With r2SCAN+rVV10, we obtain for CsGaS4Sn (P2/c) a density ρ of 3.54 g cm⁻³, a ΔE vs. competing phases of 52 meV atom⁻¹ and an energy of cohesion of 3.70 eV per atom. When CsGaS4Sn (β, cubic, Pa-3) is measured, the density is 3.747 g/cm³ (X-ray).
Calculations on As2CrTi (P-3m1) with r²SCAN (remark: metallic, and in good metals electrons carry most of the heat) yield a B/G ratio of 1.51, a longitudinal sound velocity of 5.75 km/s, a vt of 3.41 km/s, an average sound speed v_avg of 3.77 km/s, a θ_Debye of 436 K and a minimum lattice contribution to the thermal conductivity of 1.1 W/mK.
Calculations on ZrPtIn (P-62m) with SOGGA yield an incompressibility of 161 GPa.
Calculations on RhHf2N2 (I4/mmm) with r²SCAN yield a zz component of the Rh electric-field-gradient tensor in its principal axis system of 7.24 ×10²¹ V/m², an asymmetry parameter of the electric field gradient at Rh of 0.00, a zz component of the Hf electric-field-gradient tensor in its principal axis system of 8.58 ×10²¹ V/m², an asymmetry parameter of the electric field gradient at Hf of 0.00, a Hf quadrupolar coupling magnitude of 699 MHz and a highest-frequency Hf NQR line of 150 MHz.
Calculations on K4O6Os (R-3c) with r²SCAN yield an E_f of -1.57 eV per atom.
Calculations on F5MnV (Immm) with r2SCAN+U yield a V quadrupolar coupling magnitude of 12.8 MHz and a highest-frequency V NQR line of 2.75 MHz.
Calculations on the point defect H_i in ordered MgTe0.25Se0.75 (R3m) with HSE06 yield a charge-state transition level (+1/-1) referenced to the VBM of 0.98 eV and a charge-state transition level (+1/-1) under the CBM of 1.47 eV.
Calculations on Hf2La2O5S2 (I4/mmm) with r²SCAN yield an αe of 2.04, a polaron binding energy E_pol (electron) of 130 meV, an electron-polaron mass m_pol of 1.3 m0 and a Frohlich coupling strength for holes of 2.24.
Calculations on BaSrCaWO6 (P-1) with HSE06 yield an electronic dielectric constant of 3.88, an index of refraction of 1.97, a birefringence of 0.010, a reflectance in the transparent region below the gap of 0.107 and an electronic polarisability of 16.8 Å³ per formula unit.
With r²SCAN, we obtain for H7KMg2Rb2 (I4/mmm) an atomic volume of 15.4 A^3/atom.
Calculations on B2C2Sr (I4/mcm) with r²SCAN yield a hydrostatic pressure coefficient of the energy gap of -11.8 meV/GPa, a calculated bandgap volume deformation potential αV of 1.34 eV, a calculated volume deformation potential of the minimum direct band gap of 0.30 eV and a bulk modulus (K) of 114 GPa.
Calculations on Ag2BaS3SeSi (P1) with r²SCAN yield a largest component of the Pockels tensor of 5.26 pm/V, a maximum electro-optic figure of merit n³r of 72.4 pm/V and a maximum electro-optic figure of merit n³r/ε (ε along the field) of 5.69 pm/V.